Task: estimate the r2SCAN shifted to the HSE06 gap result for AgHfTeO6 (C2/c).
Answer: zero-frequency electronic refractive index 2.28, high-frequency relative permittivity 5.18, refractive index n (λ = 589 nm) 3.16, static electronic birefringence 0.355, optical birefringence at 589 nm 1.850 and direct optical absorption onset E_onset at 1 μm⁻¹ 2.07 eV

Task: estimate the r2SCAN+rVV10 shifted to the HSE06 gap result for Cs2BiBr5 (Pnma).
Answer: zero-frequency electronic refractive index 2.02, high-frequency relative permittivity 4.09, refractive index n (λ = 589 nm) 2.12, static electronic birefringence 0.044, optical birefringence at 589 nm 0.063 and Abbe number Vd 14